| Formula | Symmetry | Case | lab value | Functional | Remark | Result |
|---|---|---|---|---|---|---|
| Ag2RhBr6 | P-31m | - | - | r2SCAN+rVV10 | - | formation energy per atom -0.43 eV per atom |
| tetragonal TaNi$_2$ | I4/mmm | - | - | DFT (r2SCAN) | - | size of the Ni NMR quadrupolar coupling C$_Q$ 9.02 MHz; Ni NQR frequency ν$_{NQR}$ (highest line) 4.51 MHz |
| interface between α-FeSi$_2$ and Si(110), with Bi segregation | - | - | - | DFT (r2SCAN) | - | interfacial energy σ 1.63 J/m2 |
| orthorhombic BaAg$_2$SnS$_4$ | I222 | - | band gap = 1.77 eV (orthorhombic, single crystal) | DD-RSH-CAM with spin-orbit coupling | - | calculated energy gap 1.93 eV |
| moncheite (PtTe$_2$) | - | - | - | HISS | - | lowest Γ-point phonon frequency excluding acoustic modes (imaginary reported as negative) 130.3 1/cm |
| rhombohedral BaTa$_2$O$_3$(PO$_4$)$_2$ | R$\bar{3}$m | - | - | DFT (r2SCAN) | - | energy spacing of the two uppermost valence bands 0.00 eV |
| orthorhombic Ca$_2$La$_5$Si$_2$ | Cmce | - | - | DFT (r2SCAN) | - | Ca 3d PDOS at E$_F$ (states/eV/Ca atom) 0.41; La 5d PDOS at E$_F$ (states/eV/La atom) 0.96; La 4f PDOS at E$_F$ (states/eV/La atom) 0.080; Si 3p PDOS at E$_F$ (states/eV/Si atom) 0.18 |
| monoclinic Mg$_4$SnTaN$_6$ | C2 | - | - | DFT (r2SCAN) | - | magnetic moment per atom 0.00 μB/atom |
| monoclinic Ti$_4$Ge$_2$SnPb | P2/m | - | - | r2SCAN+SOC | - | cell volume per atom 19.6 Å3/atom |
| 3R-WS$_2$ | - | - | - | r2SCAN+rVV10 and r2SCAN | - | largest thickness-shear coupling k² 1.0 %; maximum clamped-film piezoelectric constant e$_{31}$,f 0.42 C/m2; energy-harvesting figure of merit FOM_max 1.5 GPa |
| Zn2P2Se6 | C2/m | - | - | hybrid DFT (HSE06) | - | electronic dielectric constant 7.09; real part of the refractive index 2.66; linear birefringence 0.667; optical reflectivity at photon energies below E$_g$ 0.206; electronic contribution to the polarizability 36.8 Å³ per formula unit |
| orthorhombic Sr$_3$In$_2$Al | Pnma | - | - | DFT (r2SCAN) | - | average QTAIM atomic volume of Sr 24.5 Å^3; average QTAIM atomic volume of In 54.5 Å^3; average QTAIM atomic volume of Al 31.4 Å^3 |
| triclinic SrHf$_{15}$O$_{31}$ | P1 | - | - | DFT (r2SCAN) | - | EFG V$_{zz}$ (Sr) 16.6 ×10²¹ V/m²; asymmetry parameter η of the Sr EFG tensor 0.60; size of the Sr NMR quadrupolar coupling C$_Q$ 123 MHz; Sr NQR frequency ν$_{NQR}$ (highest line) 19.8 MHz |
| Pd8InP2 | C2/m | - | - | DFT (r2SCAN) | - | elastic stiffness C11 237 GPa; elastic stiffness C12 119 GPa; elastic stiffness C13 133 GPa; elastic stiffness C22 257 GPa; elastic stiffness C23 134 GPa; elastic stiffness C33 219 GPa |
| ZnO | - | complex of a nitrogen substitutional on oxygen and a vacancy on the zinc sublattice | - | hybrid DFT (HSE06) | N_O–v_Zn(+3) can rearrange into a lower defect; N_O–v_Zn can rearrange into a lower defect | total magnetic moment in charge state +3 0 μ_B |
| struvite-type KMgAsO$_4$·6H$_2$O | - | p-type transport | - | HSE06+SOC | The holes are so heavy that they may hop rather than move in bands, which the calculation assumes | thermoelectric power at 900 K and a carrier density of 1e+18 cm⁻³ 888 μV K⁻¹; thermoelectric power at 900 K and a carrier density of 1e+19 cm⁻³ 689 μV K⁻¹; thermoelectric power at 900 K and a carrier density of 1e+20 cm⁻³ 491 μV K⁻¹; thermoelectric power at 900 K and a carrier density of 1e+21 cm⁻³ 291 μV K⁻¹ |
| rhombohedral Pb$_2$CdUS$_6$ | R3 | - | - | hybrid DFT (HSE06) | - | calculated E$_g$ (direct) 1.99 eV; calculated band gap with SOC 1.71 eV; calculated SOC-corrected minimum direct gap 1.72 eV |
| BaYAgSe2S | Cmcm | at 600 K | - | r2SCAN+rVV10 | - | κ$_L$ 1.2 W/mK; lattice thermal conductivity κ$_{pure}$ of isotopically pure material 1.2 W/mK; polycrystalline lattice thermal conductivity (100 nm grain size) 1.0 W/mK; lattice thermal diffusivity (D$_{lat}$) 0.77 mm²/s; isochoric heat capacity per unit volume 1.60 MJ/(m³ K); anharmonic phonon linewidth as a percentage of phonon frequency (weighted by heat capacity) 4.5 |
| orthorhombic KNaAu$_2$Te$_2$ | Amm2 | - | - | hybrid DFT (HSE06) | - | calculated energy gap 2.29 eV |
| SiO$_2$(001) [I$\bar{4}$2d]/cubic GaP(100) junction | - | - | - | r2SCAN+rVV10 | - | minimum atom–atom distance between film and substrate 1.67 angstrom |
| ZnSnP$_{1.5}$Sb$_{0.5}$ | I$\bar{4}$2d | random solid solution | - | r2SCAN+rVV10 | - | cell volume per atom 24.3 Å3/atom |
| Pd6CuAs | C2/m | Au substituting for Cu, 1 in 4 | - | PET-OMat-S (machine-learned potential) | - | substitutional energy 0.87 eV |
| tetragonal Li$_2$AgSn$_2$ | I4$_1$/amd | - | - | PBEsol+SOC | - | high-energy cut-off of the phonon spectrum 41 meV |
| tetragonal ZnGa$_2$Te$_4$ | P$\bar{4}$2m | - | - | r2SCAN+rVV10 | - | average electron effective mass 0.29 m₀ |
| LuAlO3 | Pnma | holes | - | r2SCAN+SOC | The holes are so heavy that they may hop rather than move in bands, which the calculation assumes | maximum power factor per unit relaxation time (PF/τ) at room temperature 13 ×10¹⁰ W/(m K² s); maximum power factor per unit relaxation time (PF/τ) at 600 K 14 ×10¹⁰ W/(m K² s); maximum power factor per unit relaxation time (PF/τ) at 900 K 13 ×10¹⁰ W/(m K² s) |
| cubic Y$_2$ZnSe$_4$ | Fd$\bar{3}$m | aluminum substitutional on zinc | - | r2SCAN+rVV10 with HSE06 band edges | Its formation energy is below zero at every Fermi level, so either the crystal takes up this defect in bulk, or a competing phase that would limit it isn't listed | charge-state transition level (+1/0) referenced to the VBM 1.04 eV; charge-state transition level (+1/0) under the CBM 0.01 eV |
| Ba2SmInSe5 | Cmc21 | on the r2SCAN+rVV10 structure | - | CAM-B3LYP | 4f levels left out | calculated energy gap 4.48 eV |
| monoclinic Lu(SeO$_3$)F | P2$_1$/c | - | - | DFT (r2SCAN) | - | cell volume per atom 13.0 Å3/atom |
| monoclinic ZnInGeAs$_3$ | Cm | conduction electrons | - | HSE06+SOC | - | maximum S²σ/τ at room temperature for abs(S) ≥ 100 μV/K 2.8 ×10¹⁰ W/(m K² s); maximum S²σ/τ at 600 K for abs(S) ≥ 100 μV/K 17 ×10¹⁰ W/(m K² s) |
| cubic Bi$_2$Ru$_2$O$_7$ | Fd$\bar{3}$m | - | - | DFT (r2SCAN) | - | T$_{CW}$ -478 K |
| Cu5V2O10 | P21/c | - | - | DFT (r2SCAN) | - | B/G 1.66; compressional wave velocity 4.71 km/s; v$_t$ 2.72 km/s; average speed of sound 3.02 km/s; Debye temperature T$_D$ 396 K; minimum lattice thermal conductivity 1.1 W/mK |
| monoclinic Cs$_4$IrO$_4$ | C2/m | - | - | hybrid DFT (HSE06) | - | calculated E$_g$ (direct) 2.28 eV |